Computed values

Formula	Space group	System	Method	Lattice thermal conductivity [W/(m K)]	Isotopically pure lattice thermal conductivity [W/(m K)]	Lattice thermal conductivity in 100 nm grains [W/(m K)]	Lattice thermal diffusivity [mm²/s]	Isochoric heat capacity [MJ/(m³ K)]	Heat capacity weighted anharmonic linewidth percent of frequency
MnLiKO2	#12	at 300 kelvin	r2SCAN+U	2.6	2.6	2.2	1.0	2.54	3.6